| Formula | Symmetry | Theory | Remark | Result |
|---|---|---|---|---|
| GaAl2As3 | I-4m2 | PET-OMAD-S (machine-learned potential) | - | unit-cell volume (12 atoms) 274.3 Å³ |
| PtTe2 | P-3m1, No. 164 | rVV10 | - | unit cell volume (Z = 1) 79.73 Å³; volume per atom 26.58 Å³ |
| Hf3SSe2Te3 | R3, No. 146 | rev-vdW-DF2 | - | conventional cell volume (hexagonal axes, Z = 3) 728.0 Å³; volume per atom 26.96 Å³ |
| Ce2Sm2C2I2Br3 | C2/m | r²SCAN+rVV10 | - | unit cell volume 623.7 Å³; number of atoms in the cell 22 |
| MoTa5 | P-1, No. 2 | EAM (force field) | - | unit cell volume (6 atoms) 105.3 Å³; volume per atom 17.55 Å³ |
| HfNF | R-3m | HSE06 | - | cell volume V (hexagonal axes) 208.1 Å³; number of atoms in the cell 18 |
| NbTaSi | Fmmm, No. 69 | r²SCAN+SOC | - | volume of the conventional unit cell (Z = 8) 387.6 Å³ |
| Sn2CGe | Pmm2, No. 25 | PBEsol | doubtful: it relaxed to a cell whose proportions differ from the given one's by over 8% | volume of the conventional unit cell (4 atoms) 84.16 Å³ |
| dhcp Pd | P63/mmc | PBEsol | - | conventional cell volume 58.24 Å³; number of atoms in the cell 4; volume per atom 14.56 Å³ |
| SnGaSrH | P3m1, No. 156 | PBE+D3 | - | cell volume 88.74 Å³; number of atoms in the cell 4; volume per atom 22.19 Å³ |
| YAlF6 | Fm-3m | SevenNet-0 (machine-learned potential) | - | cell volume (Z = 4) 519.7 Å³; volume per atom 16.24 Å³ |
| HfLuGe4 | Pm, No. 6 | PBEsol | doubtful: it relaxed to a cell whose proportions differ from the given one's by over 8% | unit-cell volume 109.5 Å³; number of formula units Z 1 |
| NbTaZr2N4 | P-6m2, No. 187 | PBEsol | - | cell volume 88.39 Å³; number of formula units Z 1; volume per atom 11.05 Å³ |
| Bi2Na5H | Cm, No. 8 | r2SCAN | - | unit cell volume (16 atoms) 450.4 Å³; volume per atom 28.15 Å³ |
| MoSnSe4 | Cm, No. 8 | rVV10 | - | unit cell volume 294.4 Å³; number of atoms in the cell 12 |
| Sc2O3 | P-3m1 | PBE | - | volume of the conventional unit cell (Z = 1) 56.08 Å³; volume per atom 11.22 Å³ |
| diamond-cubic Ge | Fd-3m | GFN1-xTB (tight binding) | - | unit-cell volume (8 atoms) 195.0 Å³; volume per atom 24.38 Å³ |
| ordered SrMgGe0.5Si0.5 | P4mm, No. 99 | r2SCAN | - | volume of the unit cell 155.9 Å³; number of atoms in the cell 6 |
| Al2Se3 | R-3, No. 148 | PBEsol | - | unit cell volume (hexagonal axes, Z = 6) 621.1 Å³; volume per atom 20.70 Å³ |
| Al3B4Sb5As2 | Imm2, No. 44 | mBEEF | - | unit cell volume 585.7 Å³; number of atoms in the cell 28 |
| W3MnRh4 | Pmm2 | r2SCAN | - | volume of the unit cell 115.7 Å³; number of atoms in the cell 8 |
| LiNaTe | Pnma, No. 62 | LDA | - | unit cell volume (12 atoms) 274.8 Å³ |
| Co7LaO12 | Im-3, No. 204 | PBE+U | - | cell volume (40 atoms) 376.0 Å³ |
| TlSeCl | P1 | r²SCAN+rVV10 | - | unit cell volume (Z = 3) 260.7 Å³ |
| AlNaO2 | R-3m, No. 166 | PET-MAD-S 1.6 (machine-learned potential) | - | cell volume V (hexagonal axes) 133.7 Å³; number of formula units Z 3 |
| AlLuZnTe4 | I-4, No. 82 | PBEsol | - | unit cell volume (Z = 2) 465.7 Å³ |
| BaNi | P63/mmc | r²SCAN+rVV10 | - | cell volume V 255.2 Å³; number of atoms in the cell 8 |
| Sn2Ag6Ca | P4/mmm, No. 123 | r2SCAN | - | unit-cell volume (Z = 1) 193.3 Å³; volume per atom 21.48 Å³ |
| InGaAl4Se6 | Cm | rev-vdW-DF2 | - | conventional cell volume (Z = 2) 624.3 Å³; volume per atom 26.01 Å³ |
| Sn3SiGe5C9 | P31m, No. 157 | SevenNet-0 (machine-learned potential) | - | conventional cell volume (18 atoms) 242.5 Å³ |
| Ti2FeS4 | C2/m, No. 12 | PBEsol | - | unit cell volume 205.3 Å³; number of formula units Z 2 |
| CuPb2Br5 | C2/c, No. 15 | r²SCAN+rVV10 | - | unit cell volume 1170 Å³; number of atoms in the cell 32 |